DFT results

orthorhombic Al1 Cu1 F6 K1 in Pnma
functional: r2SCAN
magnetization M: 0.00 μB per atom

monoclinic Br8 Ca1 Fe2 in C2/m
functional: r²SCAN+U+rVV10
antiferromagnetic ordering temperature: 30 K
T_MF: 47 K
asymptotic Curie temperature: -60 K
bandwidth of the spin-wave dispersion: 5.6 meV
speed of the fastest magnons: 2.9 km/s
lowest magnon velocity: 1.7 km/s

trigonal C2 Ge2 Ta1 Ti3 in P3m1
functional: r2SCAN
CIELAB lightness L*: 73
a*: 3
b*: -1
CIELAB chroma C*: 4

triclinic Ca1 H1 O4 P1 in P1
functional: r2SCAN
G-modulus: 42.7 GPa
E: 109 GPa
Poisson's ratio ν: 0.27
crystallographic density D_x: 2.92 g/cc
modulus of hydrostatic compression: 79.4 GPa
universal anisotropy index (5G_V/G_R + K_V/K_R − 6): 0.41
experimental value: Ca1 H1 O4 P1 (P-1): density 2.89 g/cm³